First-principles data

We ran PET-OMat-S (machine-learned potential) on YInSc3AlN6 (space group Cm) and found that its cell volume V (24 atoms) is 286.5 Å³ and its volume per atom is 11.94 Å³.
We ran rVV10 on ordered Bi2Se0.5Te2.5 (space group C2/m) and found that its cell volume V is 702.4 Å³, its number of atoms in the cell is 20 and its volume per atom is 35.12 Å³.
When 1T-nickel ditelluride (space group P-3m1) is calculated with optB86b-vdW, the cell volume V is 67.77 Å³, the number of formula units Z is 1 and the volume per atom is 22.59 Å³.
We ran r2SCAN+SOC on TaNbAs2Se2 (space group C2/c) and found that its cell volume V is 455.3 Å³, its number of formula units Z is 4 and its volume per atom is 18.97 Å³.
When Ti2GeSi (space group Amm2) is calculated with DFT-PBEsol, the cell volume V is 135.3 Å³ and the number of formula units Z is 2.
When half-Heusler MgNiSb is calculated with DFT-r2SCAN, the cell volume V is 219.6 Å³, the number of atoms in the cell is 12 and the volume per atom is 18.30 Å³.
We ran DFT-PBEsol on AuCuSn8 (space group C222) (remark: doubtful: the k-mesh, or the interpolation on it, may be too coarse) and found that its cell volume V (Z = 2) is 482.1 Å³ and its volume per atom is 24.10 Å³.
We ran PET-OMat-S (machine-learned potential) on RbCuC2 (space group P4/mmm) and found that its cell volume V (4 atoms) is 102.5 Å³.
When Ge3N4 (space group I-43d) is calculated with PET-OMat-S (machine-learned potential), the cell volume V is 326.1 Å³ and the number of atoms in the cell is 28.
We ran SevenNet-0 (machine-learned potential) on 2H-barium cobaltite and found that its cell volume V (Z = 2) is 137.3 Å³.
We ran MACE-MPA-0 (machine-learned potential) on ThFe2Si2 (space group I4/mmm) and found that its cell volume V is 156.3 Å³ and its number of atoms in the cell is 10.
We ran DFT-r2SCAN on AgRhO3 (space group R-3) and found that its cell volume V (hexagonal axes) is 366.6 Å³ and its number of formula units Z is 6.
We ran DFT-r2SCAN on Zr2MoCo2 (space group Immm) and found that its cell volume V is 163.9 Å³ and its number of atoms in the cell is 10.
We ran r2SCAN+rVV10 on KLiBa2Ge4Te (space group P-42m) and found that its cell volume V (9 atoms) is 297.2 Å³.
When cesium hexafluorohafnate (space group P-3m1) is calculated with DFT-HSE06, the cell volume V is 184.5 Å³, the number of formula units Z is 1 and the volume per atom is 20.50 Å³.
When Li3LuO3 (space group P-31m) is calculated with DFT-HSE06, the cell volume V (Z = 2) is 146.0 Å³.
When Ba2SeO5 (space group Fmm2) is calculated with DFT-r2SCAN, the cell volume V (32 atoms) is 560.3 Å³.
When Zr5Ru4Co (space group P4/mmm) is calculated with PET-MAD-S 1.6 (machine-learned potential), the cell volume V is 172.0 Å³, the number of atoms in the cell is 10 and the volume per atom is 17.20 Å³.
When LiTlS (space group P4/nmm) is calculated with DFT-r2SCAN, the cell volume V (Z = 2) is 133.1 Å³.
We ran PBE+D3 on ordered Cd0.5Hg0.5Se (space group P3m1) and found that its cell volume V (4 atoms) is 117.1 Å³ and its volume per atom is 29.27 Å³.
We ran r2SCAN+rVV10 on TaNbO4F2 (space group Pmmn) and found that its cell volume V (16 atoms) is 238.2 Å³.
We ran OFR2 on Hf5ScRu4Ga2 (space group I4/mmm) and found that its cell volume V is 405.6 Å³, its number of atoms in the cell is 24 and its volume per atom is 16.90 Å³.
When NbVW (space group Imma) is calculated with r2SCAN+SOC, the cell volume V is 194.8 Å³ and the number of formula units Z is 4.
We ran SevenNet-0 (machine-learned potential) on Pd3Co2AgIn2 (space group R3m) and found that its cell volume V (hexagonal axes, Z = 3) is 389.6 Å³.